{"formula": "SrBi₂O₄", "sg": "C2/m", "case": "vacancy on the oxygen sublattice, site 4i at 0.33 0 0.58, in the growth that favours it most", "xc": "r²SCAN+rVV10 with HSE06 band edges", "remark": "further charges may be stable", "formation energy in the +2 charge state with the Fermi level at the valence band maximum [eV]": -3.13, "formation energy in the +1 charge state with the Fermi level at the valence band maximum [eV]": -0.89, "formation energy in the 0 charge state with the Fermi level at the valence band maximum [eV]": 1.35}
{"formula": "Na₄HgP₂", "sg": "R-3m", "case": "vacancy on the phosphorus sublattice, in the growth that favours it most", "xc": "r²SCAN+rVV10 with HSE06 band edges", "formation energy in the +1 charge state with the Fermi level at the valence band maximum [eV]": 0.22, "formation energy in the 0 charge state with the Fermi level at the valence band maximum [eV]": 1.47, "formation energy in the -1 charge state with the Fermi level at the valence band maximum [eV]": 3.13}
{"formula": "gamma-TeO₂", "case": "copper at an interstitial site, in the growth that favours it most", "xc": "r²SCAN with HSE06 band edges", "formation energy in the +3 charge state with the Fermi level at the valence band maximum [eV]": -3.03, "formation energy in the +2 charge state with the Fermi level at the valence band maximum [eV]": -2.72, "formation energy in the +1 charge state with the Fermi level at the valence band maximum [eV]": -1.19, "formation energy in the 0 charge state with the Fermi level at the valence band maximum [eV]": 2.29}
{"formula": "natrotantite (Na₂Ta₄O₁₁)", "case": "vacancy on the tantalum sublattice, site 6b at 0 0 0, in the growth that favours it most", "xc": "r²SCAN with HSE06 band edges", "formation energy in the +2 charge state with the Fermi level at the valence band maximum [eV]": 4.70, "formation energy in the 0 charge state with the Fermi level at the valence band maximum [eV]": 7.56, "formation energy in the -1 charge state with the Fermi level at the valence band maximum [eV]": 9.51, "formation energy in the -2 charge state with the Fermi level at the valence band maximum [eV]": 11.77, "formation energy in the -3 charge state with the Fermi level at the valence band maximum [eV]": 14.07}